First-principles data

1. RbZn$_4$P$_3$ (space group R$\bar{3}$m): MACE-MPA-0 (machine-learned potential) volume of the conventional unit cell (hexagonal axes) 512.7 Å³, number of formula units Z 3, volume per atom 21.36 Å³
2. Mg2SiGeSe6 (space group R3): rMS-RPBEl (remark: doubtful: the cell isn't fully relaxed) volume of the conventional unit cell (hexagonal axes) 670.5 Å³, number of formula units Z 3
3. Sb$_2$TeSe$_2$ (space group R3m): r²SCAN+rVV10 unit cell volume (hexagonal axes, 15 atoms) 436.9 Å³
4. Sr$_5$Sn$_2$Te$_2$ (space group Cmce): r²SCAN+rVV10 conventional cell volume 1272 Å³, number of formula units Z 4
5. Li$_4$Nb$_4$SO$_7$ (space group Cm): CHGNet 0.3.0 (machine-learned potential) unit-cell volume (Z = 2) 349.0 Å³
6. Pb$_2$Zn$_2$Se$_3$Te (space group Cm): r²SCAN+rVV10 cell volume 453.4 Å³, number of formula units Z 2
7. MgNi$_2$Cu$_3$ (space group R$\bar{3}$m): EAM (force field) (remark: doubtful: it relaxed to a cell whose proportions differ from the given one's by over 8%) volume of the unit cell (hexagonal axes, Z = 6) 498.1 Å³
8. PtPdSi (space group F$\bar{4}$3m): DFT-r2SCAN unit cell volume (12 atoms) 184.5 Å³, volume per atom 15.37 Å³